Simulation summary

Cs3Rb2OsO6 (C2/m, no. 12) by r2SCAN shifted to the HSE06 gap => computed absorption onset relative to the band gap 0.08 eV, direct absorption onset at α = 10 μm⁻¹ 1.44 eV, direct optical absorption coefficient α at λ = 589 nm 0.00 per μm, ideal solar conversion efficiency of a 0.5 micron thick PV cell without phonon-assisted absorption 14.3 %